Calculated properties

r2SCAN+rVV10 run on Pm-3m YZn(110) on Pm-3m Ca3BiN(110) finished: shortest distance across the interface = 3.19 Å
r2SCAN+rVV10 run on Pt(100) on BaO2(110), fit 3 finished: shortest distance across the interface = 2.10 Å, interface dipole barrier = 4.12 eV
r2SCAN+rVV10 run on SiO2(100) [P41212] on WSe2(0001), fit 2 finished: shortest distance across the interface = 2.60 Å
r2SCAN+rVV10 run on TiSi2(001) [Fddd] on HfS2(0001) finished: shortest distance across the interface = 2.55 Å, interface dipole barrier = -1.56 eV